Simulation summary

According to r²SCAN+rVV10, CsCaCuBr4 (P21/m) has an energy above the convex hull of 37 meV atom⁻¹, a cohesive energy of 3.54 eV/atom and a density ρ of 4.28 g/cc.
At the r²SCAN+rVV10 level, InYTe2 (No. 12) shows a dE_g/dP of -182 meV/GPa, a calculated band gap volume deformation potential of 4.96 eV, a calculated V(∂E_g^dir/∂V) of 4.96 eV and a K of 27.2 GPa.
At the r²SCAN+U level, VNbMnO6 (No. 8) shows a hole effective mass along the a axis of 1.4 m0 and a m*_h,b of 10 m0.
At the HSE06 level, Nb3TiZr4Ge4 (No. 121) shows a minimum optical phonon frequency ω_min at the Γ point (imaginary modes negative) of 99.90 cm⁻¹.
According to r²SCAN, TaHf3N (No. 221) has a V/N of 17.5 Å^3/atom.
At the r²SCAN level, Hf2TiRh9 (P4/mmm) shows a hyperbolic bandwidth of 0.00 eV and an average interband ε₂ between 800 and 2500 nm of 43.
At the r²SCAN level, MgZrB2O6 (No. 148) (T/K = 300) shows a cubic anharmonic force as a percentage of the harmonic force at classical thermal displacements of 13, a percent 4-phonon contribution to τ⁻¹ of heat-carrying phonons of 4 and a percentage of κ_lat carried by phonon coherences of 3.
At the ensemble Monte Carlo (on r²SCAN's valleys corrected by HSE06, with an input set by hand) level, SnBeP2 (No. 122) (bands: hse06, direction: fastest, kelvin: 300, field: 100, length: 50, height: 0.45) (remark: with an input chosen by hand) shows a peak electron drift velocity of 1.343 10⁷ cm/s, a field strength at which the electron drift velocity rises to 90% of its maximum of 50 kV/cm, an electron velocity roll-off from the peak field E_p to 2E_p of 12 %, a drift velocity of electrons in an electric field of 100 kV/cm of 1.32 10⁷ cm/s, an electron ⟨E⟩ at 100 kV/cm of 0.263 eV and an average electron velocity over the first 50 nm at 100 kV/cm of 1.64 10⁷ cm/s.
According to r²SCAN + spin-orbit coupling, Ni3Ta2Si (No. 194) has a Ta orbital moment for magnetization along the c axis of -0.046 μ_B, a Ni orbital moment for magnetization along the c axis of 0.045 μ_B, an orbital moment of Ta for a-axis magnetisation of -0.047 μ_B and an orbital moment of Ni for a-axis magnetisation of 0.046 μ_B.
At the r²SCAN level, LaMg2InGa (I4mm) shows an unscreened free-carrier plasma energy ħω_p of 3.49 eV, a lowest bare plasma energy over all polarisations of 2.66 eV, a lowest plasmon energy of 12.07 eV, a plasmonic FOM (−Re ε/Im ε) at 633 nm of 0.15, a percentage of solar radiation absorbed by an opaque slab of 40 % and a VLT (10 nm film) of 24 %.
At the r²SCAN level, yttrium orthoaluminate (YAlO3) (No. 63) shows a density-of-states mass of conduction electrons of 0.45 m0, an electron effective density of states (Nc) at room temperature of 7.5e+18 per cm³, an energy offset of the second conduction band from the first of 1.31 eV, a valence-band hole effective mass of 1.4 m0, a hole DOS mass m_dh of 1.4 m0 and a VB effective density of states at room temperature of 4.1e+19 per cm³.
At the r²SCAN level, Al6Ta10B (No. 162) shows an orbital-resolved DOS at E_F for Ta 5d (eV⁻¹ per Ta atom) of 0.84, an orbital-resolved DOS at E_F for Al 3p (eV⁻¹ per Al atom) of 0.16 and an orbital-resolved DOS at E_F for B 2p (eV⁻¹ per B atom) of 0.079.
At the PBEsol level, Cd substituting for Nb in AlB2-type NbB2 (P6/mmm) (1 in 8) shows an energy of substitution of 5.14 eV.
According to r²SCAN with HSE06 band edges, a film of Ru2Si on Si(110) (remark: this method failed its lab check) has a φ_Bn of 0.70 eV and a φ_Bp of 0.41 eV.
At the r²SCAN+rVV10 level, BiThTe (P4/nmm) shows an imaginary part of the dielectric constant due to interband transitions at 0.5 eV of 10, an imaginary part of the dielectric constant due to interband transitions at 0.75 eV of 9.8, an imaginary part of the dielectric constant due to interband transitions at 1 eV of 8.9, an imaginary part of the dielectric constant due to interband transitions at 1.25 eV of 7.3, an imaginary part of the dielectric constant due to interband transitions at 1.5 eV of 6.4 and an imaginary part of the dielectric constant due to interband transitions at 2 eV of 7.4.
According to PET-OMAD-S (machine-learned potential), Ga2AgSc3 (No. 123) has a minimum optical phonon frequency ω_min at the Γ point (imaginary modes negative) of 88.74 cm⁻¹.
At the r²SCAN + spin-orbit coupling level, holes in Ca2BiSbO6 (R3) shows a Seebeck coefficient at room temperature and a carrier concentration of 1e+18 cm⁻³ of 716 μV K⁻¹, a Seebeck coefficient at room temperature and a carrier concentration of 1e+19 cm⁻³ of 518 μV K⁻¹, a Seebeck coefficient at room temperature and a carrier concentration of 1e+20 cm⁻³ of 320 μV K⁻¹ and a Seebeck coefficient at room temperature and a carrier concentration of 1e+21 cm⁻³ of 130 μV K⁻¹.
According to r²SCAN+U+rVV10, MnTl2LiBr6 (No. 14) has a formation energy of -1.08 eV/atom.
At the r²SCAN level, Rh6SrSb4 (No. 187) shows a worst-axis ρ_0λ of 21.6 ×10⁻¹⁶ Ω m².
According to r²SCAN, Sc5CS4 (No. 87) has a V/N of 16.8 Å^3/atom.
According to r²SCAN, gallium tantalate (GaTaO4) (No. 30) (remark: signs depend on the cell's orientation) has a second-harmonic generation coefficient d33 of -2.32 pm/V, a second-harmonic generation coefficient d31 of -0.34 pm/V and a second-harmonic generation coefficient d32 of -0.07 pm/V.
At the r²SCAN+rVV10 level, Ti2KOTe2 (No. 123) shows a bulk modulus of 49 GPa.
At the r²SCAN level, the (100) surface of CoNi3Si8 (Pm-3m) (no spin) shows an E_surf of 1.95 J/m².
At the r²SCAN level, VMn2Al3 (P4mm) shows an average interband ε₂ between 800 and 2500 nm of 33.